DFT results

Within DFT-r2SCAN, RbIn₅S₈ (C2/m) is found to have an electron m* at 17° relative to [101] of 0.26 m0 and an electron effective mass perpendicular to that direction of 0.19 m0.

pyrite-type GeN₂ (+1.5% biaxial strain parallel to (001), zero out-of-plane strain) was studied in r²SCAN+D3(BJ) (remark: without LO-TO splitting), where its ω_max(Γ) equals 965 cm^-1.

C₄H₁₀N₂O₂ (Pnma) ((100) biaxial strain, ε = +1.6%) was studied in PBEsol+D3(BJ), where its electron effective mass m* equals 2.34 m0.

As measured, Sc2S3 (Fddd) has a density of 2.91 g/cm³. Within DFT-r2SCAN, Sc₂S₃ (R3̄) is found to have a shear modulus μ of 39.7 GPa, a modulus of elasticity in tension of 99.3 GPa, a ν of 0.25, a density of 2.84 g/cm^3, a bulk modulus B of 66.5 GPa and an elastic anisotropy (universal index) of 0.04.

The F_S defect in Cd₄OS₃ (Pmn2₁) (4b position, fractional coordinates 0.25, 0.33, 0.11) was studied in r²SCAN with HSE06 band edges, where its E(0/+) - E_VBM equals 1.75 eV and its donor ionization energy (0/+) equals 0.02 eV.

Mn2FeSi (F-43m) was studied in PBEsol+DMFT (remark: not the ground state), where its maximum PM-phase persistent d-shell moment equals 2.713 Bohr magnetons and its instantaneous d-shell moment (maximum over sites) equals 3.062 Bohr magnetons.

The 237Np Mössbauer spectrum of RbNpI₂Br₆ (P1̄) was studied in r²SCAN+rVV10, where its δ(Np) relative to NpAl₂ equals -18 mm/s.

Within DFT-r2SCAN, ScAgZnAl (F4̄3m) (in the ScCuZnAl lattice) is found to have an elastic stiffness constant C44 of 91.50 GPa, a Poisson's ratio (Voigt–Reuss–Hill average) of 0.340, a longitudinal acoustic velocity (polycrystalline average) of 5.848 km s⁻¹, a shear sound speed (polycrystalline) of 2.881 km s⁻¹ and a Debye temperature from elastic wave velocities of 388.5 K.